DFT results

- HfW2TiO8 (P2/m): SevenNet-0 (machine-learned potential) (remark: doubtful: it relaxed to a cell whose proportions differ from the given one's by over 8%) cell volume V (12 atoms) 144.7 Å³
- Cd8Zn3IrTe12 (P1): r2SCAN+rVV10 cell volume V 772.3 Å³, number of atoms in the cell 24
- AlGaSSe2 (Cc): DFT-PBEsol cell volume V 472.9 Å³, number of atoms in the cell 20
- In2Po5 (C2/m): DFT (LDA) cell volume V (Z = 2) 498.4 Å³
- In3PSb2 (P3m1): PET-OMat-S (machine-learned potential) cell volume V (6 atoms) 198.5 Å³
- InGaAl8As4Sb6 (Pm): DFT (LDA) cell volume V 525.1 Å³, number of atoms in the cell 20
- CsSi9P3 (Pmmn): r2SCAN+rVV10 cell volume V 580.3 Å³, number of formula units Z 2
- HfFe5 (P2/m): DFT-r2SCAN cell volume V 78.25 Å³, number of formula units Z 1, volume per atom 13.04 Å³
- SrNiZnSi (R3m): DFT-PBEsol cell volume V (hexagonal axes) 233.5 Å³, number of atoms in the cell 12, volume per atom 19.46 Å³
- InAlGaN3 (Cm): SCAN cell volume V (24 atoms) 295.4 Å³
- As2Sb2Se3Te3 (Cm): PBE+D3(BJ) cell volume V (20 atoms) 537.0 Å³, volume per atom 26.85 Å³
- Ti6SiN4 (Cmcm): DFT-r2SCAN cell volume V (Z = 4) 488.0 Å³, volume per atom 11.09 Å³
- monophosphate tungsten bronze W4O10(PO4): r2SCAN+U cell volume V (Z = 4) 1043 Å³
- K2WOCl5 (I4mm): DFT-PBEsol cell volume V 447.2 Å³, number of formula units Z 2, volume per atom 24.85 Å³
- SnAs2O6F2 (P-3m1): HSE06+D3 cell volume V 164.4 Å³, number of atoms in the cell 11
- La3AuCu2 (P4/mmm): PET-OMAD-S (machine-learned potential) cell volume V (Z = 1) 143.5 Å³
- Ag2Al (P21/m): PET-OMAD-S (machine-learned potential) cell volume V (6 atoms) 96.98 Å³
- RuTi3Al4 (P4/mmm): TM cell volume V 122.0 Å³, number of atoms in the cell 8
- CdSn2S3 (I4/mmm): r2SCAN+rVV10 cell volume V 278.6 Å³, number of formula units Z 2, volume per atom 23.22 Å³
- MnGaSn2S5 (Cmc21): r2SCAN+rVV10 cell volume V (36 atoms) 783.7 Å³
- Cd4SSeTe2 (Pmm2): MACE-MPA-0 (machine-learned potential) cell volume V (8 atoms) 257.3 Å³
- Mg2CdSnSe4 (Pmm2): DFT-PBEsol cell volume V 179.7 Å³, number of atoms in the cell 8, volume per atom 22.47 Å³
- In3PTe2 (I4/mmm): DFT-r2SCAN (remark: doubtful: it relaxed to a cell whose proportions differ from the given one's by over 8%) cell volume V 333.4 Å³, number of formula units Z 2
- ZnSe (P63mc): PET-MAD-S 1.6 (machine-learned potential) cell volume V 454.8 Å³, number of atoms in the cell 20